Within DFT (r2SCAN), the (110) surface plane of Ba2 Ir1 Lu1 O6 (Fm-3m) (terminated by 2 O over Ba2LuIrO2) is found to have a surface relaxation Δz of the outer O atoms (relative to the slab center, outward positive) of -0.15 Å.
The (20-1) surface of Ta2PdSe6 (C2/m) (ending in Se over 2 Se) was studied in r2SCAN+rVV10, where its surface relaxation Δz of the outer Se atoms (relative to the slab center, outward positive) equals 0.02 Å.
The (010) surface of Tl4Ta2S11 (P-1) (ending in S over Tl (out of TlS), S, S, S (out of TlS), Ta and S) was studied in r2SCAN+rVV10, where its surface relaxation Δz of the outer S atoms (relative to the slab center, outward positive) equals -0.02 Å.
The (100) surface plane of B1 Ca2 F1 N2 (Pnma) (terminated by Ca over F) was studied in DFT (r2SCAN), where its surface relaxation Δz of the outer Ca atoms (relative to the slab center, outward positive) equals -0.24 Å.